Calculations on KLaZr$_{2}$O$_{6}$ in No. 44 with HSE06 yield a unit cell volume (Z = 2) of 277.3 Å³.
With r2SCAN, we obtain for ScWMo$_{2}$ in No. 44 a unit cell volume of 133.3 Å³ and a number of formula units Z of 2.
With r2SCAN, we obtain for HgN4H8Cl2 in C2/m a cell volume (Z = 2) of 312.8 Å³ and a volume per atom of 10.43 Å³.
With r2SCAN, we obtain for CdSiAs$_{2}$ (cadmium silicon arsenide) in No. 29 a unit-cell volume (32 atoms) of 765.4 Å³ and a volume per atom of 23.92 Å³.
Calculations on SrSn$_{3}$Se$_{4}$ in No. 160 with r2SCAN+rVV10 yield a cell volume (hexagonal axes, Z = 3) of 682.8 Å³.
Calculations on Ag$_{8}$Sn in No. 139 with LDA yield a volume of the conventional unit cell (Z = 2) of 300.5 Å³.
Calculations on Cd$_{3}$Sc$_{2}$Si$_{3}$O$_{12}$ in No. 230 with r2SCAN yield a unit cell volume of 1819 Å³ and a number of atoms in the cell of 160.
Calculations on HfTi4N5 in Immm with PET-OMat-S (machine-learned potential) yield a unit cell volume (20 atoms) of 201.8 Å³.
Calculations on chalcopyrite-type CuPN$_{2}$ with LDA yield a volume of the conventional unit cell (16 atoms) of 148.4 Å³.
With r2SCAN, we obtain for Ga$_{2}$Al$_{2}$NP$_{3}$ in No. 160 a volume of the unit cell (hexagonal axes) of 424.5 Å³ and a number of formula units Z of 3.
With SevenNet-0 (machine-learned potential), we obtain for MnFeNi in Imm2 a cell volume of 66.26 Å³ and a number of formula units Z of 2.
Calculations on Lu$_{3}$S$_{4}$ in No. 220 with PBEsol yield a unit cell volume of 517.5 Å³ and a number of atoms in the cell of 28.
Calculations on TiTa$_{3}$ in No. 225 with r2SCAN yield a volume of the conventional unit cell (16 atoms) of 285.8 Å³.
With GFN1-xTB (tight binding), we obtain for TaTi$_{3}$C$_{4}$ in No. 12 a volume of the unit cell (Z = 2) of 149.9 Å³ and a volume per atom of 9.372 Å³.
Calculations on Cu$_{2}$O (dicopper oxide) in No. 96 with r2SCAN+D3(BJ)-ATM yield a unit cell volume (Z = 4) of 150.1 Å³ and a volume per atom of 12.51 Å³.
With PET-OMat-S+D3(BJ) (machine-learned potential), we obtain for half-Heusler NbRuSb a cell volume of 230.8 Å³, a number of atoms in the cell of 12 and a volume per atom of 19.23 Å³.
With PET-OMat-S (machine-learned potential), we obtain for Rb$_{2}$ZrClI$_{3}$Br$_{2}$ in No. 8 a unit cell volume (18 atoms) of 758.0 Å³.
Calculations on LiAlSnPbO$_{6}$ in No. 146 with SevenNet-l3i5 (machine-learned potential) yield a volume of the conventional unit cell (hexagonal axes) of 345.9 Å³ and a number of formula units Z of 3.
Calculations on Mg$_{4}$TeSe$_{3}$ in No. 221 with PET-OMat-S (machine-learned potential) yield a unit cell volume of 179.7 Å³ and a number of formula units Z of 1.
With r2SCAN, we obtain for CuGePS in Pca21 a unit cell volume (Z = 4) of 299.7 Å³ and a volume per atom of 18.73 Å³.
Calculations on Cs$_{13}$S$_{2}$ in No. 148 with r2SCAN yield a volume of the unit cell (hexagonal axes) of 4052 Å³ and a number of atoms in the cell of 45.
With PBE+D3(BJ), we obtain for Al$_{5}$PAs$_{3}$Sb in No. 8 a unit cell volume of 469.5 Å³ and a number of formula units Z of 2.
Calculations on CdI2-type titanium dichloride with HSE06+D3 (remark: it relaxed far from the starting structure) yield a unit cell volume (Z = 1) of 64.59 Å³.
Calculations on greenockite (cadmium(II) sulfide) with optB86b-vdW yield a conventional cell volume of 101.3 Å³ and a number of formula units Z of 2.